DFT results

- monoclinic HfMnFe6Al4 (space group C2/m): rMS-RPBEl net spin moment 0.38 μB per atom